{"formula": "Ba2 O5 Te1", "sg": "C2", "xc": "r2SCAN", "remark": "signs depend on the cell's orientation", "Pockels coefficient r22 [pm/V]": 0.91, "Pockels coefficient r63 [pm/V]": -0.77, "Pockels coefficient r52 [pm/V]": -0.68, "Pockels coefficient r41 [pm/V]": -0.53, "Pockels coefficient r32 [pm/V]": -0.40, "Pockels coefficient r43 [pm/V]": -0.40}
{"formula": "Ge2 O9 Sr3 Ti1", "sg": "P-3m1", "xc": "r2SCAN", "highest phonon frequency ω_max [cm⁻¹]": 826, "DOS-weighted average phonon frequency ωav [cm⁻¹]": 338, "Debye temperature θD from the average phonon frequency [K]": 648, "widest phononic band gap [cm⁻¹]": 123, "ZPE [meV atom⁻¹]": 62.8, "specific isochoric heat capacity cv at T = 298 K [J g⁻¹ K⁻¹]": 0.491}